Computed values

Compound	Symmetry	lab value	Functional	Result
PaFe<sub>2</sub>BeO<sub>6</sub>	P1	-	r2SCAN+U	energy above the convex hull 164 meV atom⁻¹; mass density 6.66 g/cm^3; SOC-corrected formation energy -2.562 eV/atom
UTlNaF<sub>6</sub>	P-31c	-	r2SCAN+U	energy above the convex hull 99 meV atom⁻¹; mass density 5.29 g/cm^3
URb<sub>2</sub>OCl<sub>5</sub>	I4mm	-	r2SCAN+U	energy above the convex hull 34 meV atom⁻¹; mass density 3.67 g/cm^3
FeAsO4	P3121	FeAsO4 (monoclinic, P21/c): density = 4.32 g/cm³ (single crystal, specific gravity)	r2SCAN+U	energy above the convex hull 27 meV atom⁻¹; mass density 3.66 g/cm^3
Mg2SCl2	P-3m1	-	r2SCAN+rVV10	energy above the convex hull 3 meV atom⁻¹; cohesive energy E<sub>c</sub> 3.88 eV/atom; mass density 2.48 g/cm^3
RuEuBa<sub>2</sub>O<sub>6</sub>	C2/m	-	DFT (r2SCAN)	energy above the convex hull 0.0 meV atom⁻¹; cohesive energy E<sub>c</sub> 5.51 eV/atom; mass density 6.94 g/cm^3
mullite-type PbAlO<sub>4</sub>B	-	-	DFT (r2SCAN)	energy above the convex hull 0.0 meV atom⁻¹; cohesive energy E<sub>c</sub> 5.96 eV/atom; mass density 6.32 g/cm^3; SOC-corrected formation energy -2.493 eV/atom
MoCsHP<sub>2</sub>O<sub>9</sub>	P2<sub>1</sub>/c	-	DFT (r2SCAN)	energy above the convex hull 0.0 meV atom⁻¹; cohesive energy E<sub>c</sub> 5.13 eV/atom; mass density 3.32 g/cm^3